First-principles data

| compound | space group | functional | unit cell volume (Z = 2) [Å³] |
|---|---|---|---|
| K4Hg2PoSe | Amm2 | r²SCAN+rVV10 | 583.7 |